DFT results

Zr3Nb3C4 (P3m1); PET-OMat-S (machine-learned potential); unit cell volume: 147.6 Å³; number of atoms in the cell: 10; volume per atom: 14.76 Å³
Sr2TiRuO6 (Fm-3m); PBEsol; unit cell volume: 472.9 Å³; number of formula units Z: 4
Pt3CoGe2Si2 (Pm); PBEsol; unit cell volume: 116.7 Å³; number of atoms in the cell: 8; volume per atom: 14.59 Å³
YB6 (Pm-3m); r2SCAN; unit cell volume (7 atoms): 68.39 Å³
CaNiZn4 (Pmma); r2SCAN; unit cell volume: 200.2 Å³; number of atoms in the cell: 12
Pb7S3SeTe3 (R3m); r2SCAN; unit cell volume (hexagonal axes, 42 atoms): 1275 Å³; volume per atom: 30.36 Å³
Mg2Sc2O5 (Pbam); r2SCAN; unit cell volume (Z = 4): 384.1 Å³
Zr2Al4C5 (R-3m); r2SCAN; unit cell volume (hexagonal axes, 33 atoms): 396.7 Å³
Ir4GeSi3 (Pm); PBE; unit cell volume: 118.6 Å³; number of formula units Z: 1; volume per atom: 14.82 Å³
Si4C3Ge (Pmc21); PET-MAD-S 1.6 (machine-learned potential); unit cell volume: 199.4 Å³; number of atoms in the cell: 16
thortveitite (Sc2Si2O7); PBE; unit cell volume (22 atoms): 260.1 Å³
Ca3LaSe4 (Cmmm); r²SCAN+rVV10; unit cell volume: 421.3 Å³; number of atoms in the cell: 16; volume per atom: 26.33 Å³
CsBaP (P63/mmc); r²SCAN+rVV10; unit cell volume: 202.9 Å³; number of formula units Z: 2
SrCd5Bi4 (P-3m1); SevenNet-l3i5 (machine-learned potential); unit cell volume (Z = 1): 320.3 Å³
CaNi3CoO8 (C2/m); r²SCAN+U; unit cell volume: 298.5 Å³; number of formula units Z: 2
Cu2CrCl5 (Cm); PBE; unit cell volume (16 atoms): 347.8 Å³
Mo3Si4Ge2 (C2); r2SCAN; unit cell volume (Z = 2): 249.9 Å³
Al4NPAs2 (Pm); r2SCAN; unit cell volume: 148.2 Å³; number of atoms in the cell: 8
W2ZrS6 (P3m1); LDA; unit cell volume: 159.9 Å³; number of formula units Z: 1
Zr2Nb3AlGeSi2 (P21); r2SCAN; unit cell volume: 310.7 Å³; number of formula units Z: 2
KNaLiVTe4 (I-4); LDA; unit cell volume (Z = 2): 497.8 Å³; volume per atom: 31.11 Å³
Mg2CoAl3O8 (R-3m); r²SCAN+rVV10; unit cell volume (hexagonal axes): 393.1 Å³; number of atoms in the cell: 42
Mg2Pd3Si (R-3m); PBEsol; unit cell volume (hexagonal axes, 18 atoms): 283.6 Å³
simple cubic Bi (Pm-3m); LDA+SOC; unit cell volume: 33.56 Å³; number of atoms in the cell: 1; volume per atom: 33.56 Å³